First-principles data

r2SCAN gives cubic F10KY3 a Cv (T = 50 K) of 56 J/(mol K), a Cv (T = 100 K) of 151 J/(mol K), a Cv (T = 200 K) of 262 J/(mol K), a Cv (T = 298 K) of 304 J/(mol K), a Cv (T = 600 K) of 336 J/(mol K) and a Cv (T = 1000 K) of 344 J/(mol K).
r2SCAN predicts that Ba2N3Nb in C2/c, no. 15 has a Cv (T = 50 K) of 39.0 J/(mol K), a Cv (T = 100 K) of 73.2 J/(mol K), a Cv (T = 200 K) of 107.4 J/(mol K), a Cv (T = 298 K) of 123.6 J/(mol K), a Cv (T = 600 K) of 141.0 J/(mol K) and a Cv (T = 1000 K) of 146.4 J/(mol K).
r²SCAN+U gives Ni2O5Sr3 in Immm, no. 71 a Cv (T = 50 K) of 31 J/(mol K), a Cv (T = 100 K) of 99 J/(mol K), a Cv (T = 200 K) of 176 J/(mol K), a Cv (T = 298 K) of 209 J/(mol K), a Cv (T = 600 K) of 238 J/(mol K) and a Cv (T = 1000 K) of 245 J/(mol K).
r²SCAN+U gives AcFe2O8Sr3 in Amm2, no. 38 a Cv (T = 50 K) of 53 J/(mol K), a Cv (T = 100 K) of 143 J/(mol K), a Cv (T = 200 K) of 251 J/(mol K), a Cv (T = 298 K) of 295 J/(mol K), a Cv (T = 600 K) of 333 J/(mol K) and a Cv (T = 1000 K) of 343 J/(mol K).
r²SCAN+U predicts that CaO9V4 in P4/n, no. 85 has a Cv (T = 50 K) of 28 J/(mol K), a Cv (T = 100 K) of 97 J/(mol K), a Cv (T = 200 K) of 197 J/(mol K), a Cv (T = 298 K) of 253 J/(mol K), a Cv (T = 600 K) of 316 J/(mol K) and a Cv (T = 1000 K) of 336 J/(mol K).
r²SCAN+U+rVV10 predicts that vacancy-ordered double perovskite Cl6Cs2W has a Cv (T = 50 K) of 97.2 J/(mol K), a Cv (T = 100 K) of 158.4 J/(mol K), a Cv (T = 200 K) of 200.7 J/(mol K), a Cv (T = 298 K) of 213.3 J/(mol K), a Cv (T = 600 K) of 221.4 J/(mol K) and a Cv (T = 1000 K) of 223.2 J/(mol K).
r2SCAN predicts that TaW3 in Cmcm, no. 63 has a Cv (T = 50 K) of 23.6 J/(mol K), a Cv (T = 100 K) of 64.4 J/(mol K), a Cv (T = 200 K) of 88.8 J/(mol K), a Cv (T = 298 K) of 94.4 J/(mol K), a Cv (T = 600 K) of 98.4 J/(mol K) and a Cv (T = 1000 K) of 99.2 J/(mol K).
r2SCAN predicts that CaO3Se in Pnma, no. 62 has a Cv (T = 50 K) of 18.0 J/(mol K), a Cv (T = 100 K) of 46.5 J/(mol K), a Cv (T = 200 K) of 80.0 J/(mol K), a Cv (T = 298 K) of 97.0 J/(mol K), a Cv (T = 600 K) of 116.0 J/(mol K) and a Cv (T = 1000 K) of 121.5 J/(mol K).
r2SCAN gives N2SiZn in I-42d, no. 122 a Cv (T = 50 K) of 5.6 J/(mol K), a Cv (T = 100 K) of 20.4 J/(mol K), a Cv (T = 200 K) of 44.8 J/(mol K), a Cv (T = 298 K) of 62.4 J/(mol K), a Cv (T = 600 K) of 86.4 J/(mol K) and a Cv (T = 1000 K) of 94.4 J/(mol K).
r2SCAN predicts that Cu8O7 in Cm, no. 8 has a Cv (T = 50 K) of 64 J/(mol K), a Cv (T = 100 K) of 146 J/(mol K), a Cv (T = 200 K) of 248 J/(mol K), a Cv (T = 298 K) of 300 J/(mol K), a Cv (T = 600 K) of 352 J/(mol K) and a Cv (T = 1000 K) of 366 J/(mol K).
r2SCAN predicts that half-Heusler TaFeSb in F-43m has a Cv (T = 50 K) of 15.6 J/(mol K), a Cv (T = 100 K) of 41.4 J/(mol K), a Cv (T = 200 K) of 62.7 J/(mol K), a Cv (T = 298 K) of 69.0 J/(mol K), a Cv (T = 600 K) of 73.2 J/(mol K) and a Cv (T = 1000 K) of 74.4 J/(mol K).
r²SCAN+U gives CrF6Pd in P-1, no. 2 a Cv (T = 50 K) of 24.0 J/(mol K), a Cv (T = 100 K) of 71.2 J/(mol K), a Cv (T = 200 K) of 134.4 J/(mol K), a Cv (T = 298 K) of 163.2 J/(mol K), a Cv (T = 600 K) of 188.8 J/(mol K) and a Cv (T = 1000 K) of 196.0 J/(mol K).
r2SCAN predicts that Hf in P6_3/mmc, no. 194 has a Cv (T = 50 K) of 14.0 J/(mol K), a Cv (T = 100 K) of 21.3 J/(mol K), a Cv (T = 200 K) of 24.0 J/(mol K), a Cv (T = 298 K) of 24.5 J/(mol K), a Cv (T = 600 K) of 24.8 J/(mol K) and a Cv (T = 1000 K) of 24.9 J/(mol K). In the lab, Hf (α hexagonal) shows a heat capacity of 25.7 J/(mol K).
r2SCAN predicts that As4BeGe2Zn in I-42m, no. 121 has a Cv (T = 50 K) of 46.4 J/(mol K), a Cv (T = 100 K) of 105.6 J/(mol K), a Cv (T = 200 K) of 159.2 J/(mol K), a Cv (T = 298 K) of 178.4 J/(mol K), a Cv (T = 600 K) of 193.6 J/(mol K) and a Cv (T = 1000 K) of 197.6 J/(mol K).
r2SCAN gives AlLaO8P2 in P-3, no. 147 a Cv (T = 50 K) of 28 J/(mol K), a Cv (T = 100 K) of 74 J/(mol K), a Cv (T = 200 K) of 145 J/(mol K), a Cv (T = 298 K) of 191 J/(mol K), a Cv (T = 600 K) of 257 J/(mol K) and a Cv (T = 1000 K) of 282 J/(mol K).
r2SCAN predicts that ilmenite O3SnZn has a Cv (T = 50 K) of 15.0 J/(mol K), a Cv (T = 100 K) of 40.0 J/(mol K), a Cv (T = 200 K) of 77.0 J/(mol K), a Cv (T = 298 K) of 97.0 J/(mol K), a Cv (T = 600 K) of 116.5 J/(mol K) and a Cv (T = 1000 K) of 121.5 J/(mol K).